DFT (r2SCAN) gives monoclinic VAu in C2/m a V-3d N(EF) per eV per V atom of 0.82 and an Au-5d N(EF) per eV per Au atom of 0.091. DFT (r2SCAN) gives monoclinic Mg2Pt2In in C2/c a Pt-5d N(EF) per eV per Pt atom of 0.16, an In-5s N(EF) per eV per In atom of 0.053 and an In-5p N(EF) per eV per In atom of 0.51. DFT (r2SCAN) predicts that Fe2PtAu in P4/mmm has a Fe-3d N(EF) per eV per Fe atom of 0.82, a Pt-5d N(EF) per eV per Pt atom of 0.23 and an Au-5d N(EF) per eV per Au atom of 0.17. DFT (r2SCAN) predicts that ZrFeZn in Imma has a Zr-4d N(EF) per eV per Zr atom of 0.86, a Fe-3d N(EF) per eV per Fe atom of 0.79 and a Zn-3d N(EF) per eV per Zn atom of 0.021.